First-principles data

With r²SCAN+rVV10, we obtain for Al(111) on NbC(110) (rock salt structure) (remark: this method failed its lab check) a reversible work per unit area to separate the interface into two free surfaces of 3.49 J/m^2, a W<sub>ad</sub> (capped at 2γ_metal) of 2.06 J/m^2 and a contact angle of 0 °.
Calculations on Pd<sub>7</sub>In<sub>3</sub> in C2/m with GGA-PBEsol (remark: without LO-TO splitting) yield a top zone-centre optical mode of 208 cm^-1.
Calculations on the (10-10) surface of BaRh<sub>2</sub>In in R-3m (4.0 Å thin film) with GGA-PBEsol yield a near-Fermi-level density of states (DOS, window half-width ≈ 0.2 eV) of 0.659 states/eV per atom.
With r²SCAN+rVV10 shifted to the HSE06 gap, we obtain for C<sub>7</sub>H<sub>3</sub>NO<sub>6</sub>U in P2<sub>1</sub>2<sub>1</sub>2<sub>1</sub> a static index of refraction (electronic only) of 1.75, a high-frequency dielectric constant of 3.06, a n at 589 nm of 1.78, a double refraction at long wavelengths of 0.164, a birefringence at 589 nm of 0.187 and an Abbe value of 30.
With r²SCAN, we obtain for natrolite (Na<sub>2</sub>Al<sub>2</sub>Si<sub>3</sub>O<sub>10</sub>·2H<sub>2</sub>O) an elastic shear modulus of 33.5 GPa, a tensile modulus of 83.2 GPa, a Poisson coefficient of 0.24, a mass density of 2.26 g/cm^3, a bulk modulus under hydrostatic loading of 51.4 GPa and an elastic anisotropy (universal index) of 0.57. Measurements on it find a shear modulus of 28 GPa (natrolite), a Poisson's ratio of 0.25 (natrolite), a density of 2.3 g/cm³ (natrolite) and a bulk modulus of 48.9 GPa (natrolite, single crystal, 298 K, adiabatic).
Calculations on PbBi<sub>2</sub>CdO<sub>6</sub> in R3 with HSE yield a computed minimum vertical gap between the valence and conduction bands of 3.04 eV, a computed energy gap including spin-orbit interaction of 2.87 eV and a computed min. direct gap (incl. SOC) of 2.93 eV.
With r²SCAN, we obtain for Ca3AlN3 in P63/m a m<sub>e</sub>* (DOS) of 0.27 m₀, an effective conduction band density of states (300 K) of 3.6e+18 cm^-3, an energy offset of the second conduction band from the first of 1.38 eV, a hole effective mass of 2.2 m₀, a valence-band density-of-states effective mass of 3.6 m₀ and a valence-band effective DOS at room temperature of 1.7e+20 cm^-3.
Calculations on KSmS<sub>2</sub> in R-3m with r²SCAN+rVV10 yield a ratio of bulk to shear moduli (K/G) of 1.55, a v<sub>l</sub> of 4.72 km/s, a transverse elastic wave velocity v<sub>t</sub> of 2.78 km/s, an average sound speed v<sub>avg</sub> of 3.08 km/s, a Debye temp. of 307 K and a lower limit of lattice thermal conductivity of 0.64 W/m·K.
Calculations on EuBiW2O9 in Pnma with GGA-PBE yield a magnetic moment per atom of 0.46 μB per atom.
Calculations on SbAsV2O8 in P2, monoclinic with GGA-PBEsol yield a computed E<sub>gap</sub> of 2.18 eV.
With r²SCAN+SOC, we obtain for holes in Sr<sub>3</sub>Ga<sub>2</sub>As<sub>4</sub> in C2/c an absolute Seebeck coefficient S(T = 900 K) at doping level N = 1e+18 cm⁻³ of 526 uV/K, an absolute Seebeck coefficient S(T = 900 K) at doping level N = 1e+19 cm⁻³ of 339 uV/K, an absolute Seebeck coefficient S(T = 900 K) at doping level N = 1e+20 cm⁻³ of 166 uV/K and an absolute Seebeck coefficient S(T = 900 K) at doping level N = 1e+21 cm⁻³ of 64 uV/K.
With MACE-MPA-0 (machine-learned potential), we obtain for TaRuIrAl in Pmmm a lowest Γ-point phonon frequency excluding acoustic modes (imaginary reported as negative) of 83.98 cm^-1.
With r²SCAN, we obtain for AgCuPtO<sub>4</sub> in C2/m (temperature: 300 K) a lattice thermal conductivity of 5.8 W/m·K, a lattice thermal conductivity without isotope scattering of 5.9 W/m·K, a κ<sub>lat</sub> (grain size 100 nm) of 4.2 W/m·K, a lattice heat diffusivity of 2.2 mm²/s, a volumetric heat capacity at constant volume of 2.69 MJ/(m³ K) and a specific-heat-weighted anharmonic phonon linewidth in percent of frequency of 1.7.
Calculations on CdSiN<sub>2</sub> in Pna2<sub>1</sub> with HSE yield a volume per atom of 11.8 Å³/atom.
Calculations on K2PbHgBr6 in R3 with r²SCAN+rVV10 yield a m<sub>e</sub>* (DOS) of 0.92 m₀, an effective conduction band density of states (300 K) of 2.2e+19 cm^-3, an energy offset of the second conduction band from the first of 2.63 eV, a hole effective mass of 0.80 m₀, a valence-band density-of-states effective mass of 2.1 m₀ and a valence-band effective DOS at room temperature of 7.7e+19 cm^-3.
With r²SCAN, we obtain for ScRhAl in Pnma a worst-axis ρ<sub>0λ</sub> of 44.8 ×10⁻¹⁶ Ω m².
Calculations on C<sub>9</sub>H<sub>9</sub>NNaO<sub>7</sub>PS in P-1 with r²SCAN+rVV10 yield a layer exfoliation energy of 13.6 meV/Å², an E<sub>exf</sub> of 17 meV atom⁻¹, an ionisation energy of the monolayer of 5.24 eV and an E<sub>vac</sub> − E<sub>CBM</sub> (monolayer) of 3.02 eV.
With r²SCAN, we obtain for SrCdP<sub>2</sub>O<sub>7</sub> in P2<sub>1</sub>/c an average atomic basin volume of strontium from Bader analysis of 17.1 Å³, an average atomic basin volume of cadmium from Bader analysis of 15.1 Å³, an average atomic basin volume of phosphorus from Bader analysis of 2.8 Å³ and an average atomic basin volume of oxygen from Bader analysis of 15.9 Å³.
With r²SCAN+U+rVV10, we obtain for CrF<sub>3</sub> in R-3 an average electron effective mass of 6.30 m₀.
With HSE06+SOC, we obtain for electrons in In2SiS3 in P-1 a max. power factor/τ (T = 300 K) of 12 ×10¹⁰ W/(m K² s), a max. power factor/τ (T = 600 K) of 31 ×10¹⁰ W/(m K² s) and a max. power factor/τ (T = 900 K) of 42 ×10¹⁰ W/(m K² s).
With r²SCAN, we obtain for La<sub>2</sub>MgIr<sub>2</sub> in Immm a stiffness coefficient c<sub>11</sub> of 140 GPa, a stiffness coefficient c<sub>12</sub> of 76.0 GPa, a stiffness coefficient c<sub>13</sub> of 83.7 GPa, a stiffness coefficient c<sub>22</sub> of 157 GPa, a stiffness coefficient c<sub>23</sub> of 49.1 GPa and a stiffness coefficient c<sub>33</sub> of 132 GPa.
Calculations on Pt<sub>2</sub>NbAl in P4/mmm with r²SCAN yield a worst-axis ρ<sub>0λ</sub> of 14.1 ×10⁻¹⁶ Ω m².
Calculations on Ga<sub>2</sub>CrO<sub>5</sub> in P-1 with r²SCAN+U (remark: the magnetic order is undecided) yield a magnetic moment per atom of 0.25 μB per atom.
With r²SCAN, we obtain for LiEu<sub>4</sub>(CN<sub>2</sub>)<sub>3</sub>I<sub>3</sub> in P6<sub>3</sub>/mmc a modulus of the Eu atomic spin moment with SO coupling of 6.74 μ_B and a total spin magnetization with SOC of 27.92 μB per formula unit.